Computed values

According to DFT (PBE), Cd₂PCl₂ (space group No. 14) has a crystallographic density D_x of 4.30 g/cm^3, a decomposition energy ΔE_d (compound minus competing phases) of 15 meV per atom and a cohesive energy of the solid of 2.31 eV/atom.
At the r2SCAN+rVV10 level, Cu₄IBr₃ (space group No. 215) shows a crystallographic density D_x of 5.53 g/cm^3 and a cohesive energy of the solid of 3.07 eV/atom.
According to r2SCAN+rVV10, Nb₂CCl₂ (space group No. 166) has a crystallographic density D_x of 5.60 g/cm^3, a decomposition energy ΔE_d (compound minus competing phases) of 97 meV per atom, a cohesive energy of the solid of 5.93 eV/atom and a DOS(E_F) of 0.32 per eV per atom.
According to r2SCAN meta-GGA, EuRh2As2 (space group I4/mmm) has a crystallographic density D_x of 8.83 g/cm^3, a decomposition energy ΔE_d (compound minus competing phases) of -31 meV per atom, a cohesive energy of the solid of 4.68 eV/atom and a DOS(E_F) of 0.55 per eV per atom.
According to rev-vdW-DF2, In(NO2)Cl2 (space group Cmcm) has a crystallographic density D_x of 3.02 g/cm^3.
At the r2SCAN+U level, VO₂ (vanadium oxide) (space group No. 14) shows a crystallographic density D_x of 4.16 g/cm^3 and a decomposition energy ΔE_d (compound minus competing phases) of 15 meV per atom. Experiment gives VO2 (P21/c) a density of 4.65 g/cm³ (specific gravity).
At the r2SCAN+rVV10 level, V2CAs2 (space group R-3m) shows a crystallographic density D_x of 5.92 g/cm^3, a decomposition energy ΔE_d (compound minus competing phases) of 107 meV per atom, a cohesive energy of the solid of 5.17 eV/atom and a DOS(E_F) of 0.67 per eV per atom.
According to r2SCAN meta-GGA, Tl₂WO₄ (thallium tungsten oxide) (space group No. 164) has a crystallographic density D_x of 7.79 g/cm^3, a decomposition energy ΔE_d (compound minus competing phases) of 10 meV per atom and a cohesive energy of the solid of 5.11 eV/atom. Experimentally, Tl2WO4 (hexagonal) has a density of 7.854 g/cm³.
At the r2SCAN+rVV10 level, K2MnVF6 (space group R-3) shows a crystallographic density D_x of 3.54 g/cm^3, a decomposition energy ΔE_d (compound minus competing phases) of 1 meV per atom and a cohesive energy of the solid of 4.63 eV/atom.
According to r2SCAN+rVV10, NH₄CrCl₃ (space group No. 2) has a crystallographic density D_x of 2.29 g/cm^3, a decomposition energy ΔE_d (compound minus competing phases) of 0 meV per atom and a cohesive energy of the solid of 3.38 eV/atom.